Computed values

[r2SCAN+rVV10] Fm-3m CaF2(110) on Pnma SrRuO3(100) (remark: this method missed its lab check): electronic contribution to the film's out-of-plane dielectric constant = 2.21
[r2SCAN+rVV10] HfO2(010) (Pbca) on a Mo(100) substrate (remark: this method missed its lab check): electronic contribution to the film's out-of-plane dielectric constant = 4.88
[r2SCAN+rVV10] P63/mmc BN(0001) on P-6m2 WC(11-20) (remark: this method missed its lab check): electronic contribution to the film's out-of-plane dielectric constant = 2.73
[r2SCAN+rVV10] monoclinic Al2O3(100) on a Ru(10-10) substrate (remark: this method missed its lab check): electronic contribution to the film's out-of-plane dielectric constant = 3.02
[r2SCAN+rVV10] Pmc21 AlGaN2(010) on Im-3m Mo(100) (remark: this method missed its lab check): electronic contribution to the film's out-of-plane dielectric constant = 4.76
[r2SCAN+rVV10] LaOBr(001) on a FeCo(110) substrate (remark: this method missed its lab check): electronic contribution to the film's out-of-plane dielectric constant = 4.27
[r2SCAN+rVV10] cubic HfO2(110) (distorted by relaxation) on a TiN(100) substrate (remark: this method missed its lab check): electronic contribution to the film's out-of-plane dielectric constant = 4.95
[r2SCAN+rVV10] SrF2(111) on a bcc W(110) substrate (remark: this method missed its lab check): electronic contribution to the film's out-of-plane dielectric constant = 2.18